| Compound | Space group | Method | Result |
|---|---|---|---|
| HgZnSe2 | P63mc | r2SCAN+D3(BJ) | cell volume V 204.1 Å³; number of atoms in the cell 8 |
| TaMoGe2Si2 | Amm2 | r²SCAN | cell volume V 177.1 Å³; number of atoms in the cell 12; volume per atom 14.76 Å³ |
| TiSiGe | Fdd2 | LDA | unit cell volume (24 atoms) 343.9 Å³; volume per atom 14.33 Å³ |
| Cu2CdSiSe3S | Cm | r2SCANh | volume of the conventional unit cell (16 atoms) 343.8 Å³; volume per atom 21.49 Å³ |
| Y2Zn | I4/mcm | r2SCAN+rVV10+SOC | volume of the conventional unit cell 320.7 Å³; number of formula units Z 4; volume per atom 26.73 Å³ |
| Ca2P2O7 | C2/m | r²SCAN | volume of the conventional unit cell (Z = 2) 287.1 Å³ |
| HfAgZn2 | F-43m | optB86b-vdW | unit-cell volume 265.1 Å³; number of atoms in the cell 16 |
| SnSi5C6 | P3m1 | PBE | unit cell volume (12 atoms) 138.9 Å³ |
| Na5AgO4 | C2/m | r²SCAN | volume of the conventional unit cell (20 atoms) 292.0 Å³; volume per atom 14.60 Å³ |
| NaS | Pm-3m | LDA | unit-cell volume 35.62 Å³; number of atoms in the cell 2; volume per atom 17.81 Å³ |
| fluorite-type GeO2 | - | PBEsol | volume of the conventional unit cell (12 atoms) 108.9 Å³ |
| KInH3 | Pm-3m | r²SCAN | unit cell volume (5 atoms) 75.05 Å³; volume per atom 15.01 Å³ |